According to r²SCAN, ScCsS$_3$ (P2$_1$/c, No. 14) has a net moment of 0.00 μB/formula unit. According to r²SCAN, ThFe8Al4 (I4/mmm) has a net magnetic moment of 19.10 μB per formula unit. At the r2SCAN+rVV10 level, PaSc$_2$Cs$_2$S$_6$ (C2/m, No. 12) shows a magnetic moment of 1.00 μB per formula unit. At the r²SCAN level, Ru$_2$TiSc (Fm-3m, No. 225) shows a net magnetic moment of 0.00 μB per formula unit.